First-principles data

Within r²SCAN + SOC, holes in KScH2As2O8 [C2/c] (remark: The holes are so heavy that they may hop rather than move in bands, which the calculation assumes) is found to have a Seebeck coefficient at 600 K (doping 1e+18 per cm³) of 841 μV/K, a Seebeck coefficient at 600 K (doping 1e+19 per cm³) of 643 μV/K, a Seebeck coefficient at 600 K (doping 1e+20 per cm³) of 445 μV/K and a Seebeck coefficient at 600 K (doping 1e+21 per cm³) of 248 μV/K. Within r²SCAN+rVV10, triclinic C26H48N2O4 [P-1, no. 2] is found to have an electrons per atom (filled shells, N 2p) of 3.6 and a band centre from the valence band top (filled shells, N 2p) of -4.12 eV. Free holes in tetragonal AgCd2InS4 [I-42m, no. 121] was studied in HSE06 + SOC, where its highest power factor over relaxation time (300 K) equals 14 ×10¹⁰ W/(m K² s), its highest power factor over relaxation time (600 K) equals 40 ×10¹⁰ W/(m K² s) and its highest power factor over relaxation time (900 K) equals 61 ×10¹⁰ W/(m K² s). Within r²SCAN, a (11-21)-oriented hexagonal NdNiAl surface [P-62m, no. 189] (spin-unpolarized) is found to have a surface energy of 1.3 J/m2.